Calculated properties

MgCN₂ [R3̄m] / vdW-DF-cx / conventional cell volume (hexagonal axes, Z = 3) 133.2 Å³ / volume per atom 11.10 Å³
EuNi12B6 [R-3m] / r2SCAN / cell volume V (hexagonal axes) 571.7 Å³ / number of formula units Z 3 / volume per atom 10.03 Å³